Crystal; Space group; Method; Fröhlich effective mass for holes [mₑ]; m_e* (Fröhlich model) [mₑ]
RbAuTe; Pmma; DFT-r2SCAN; 0.65; 0.56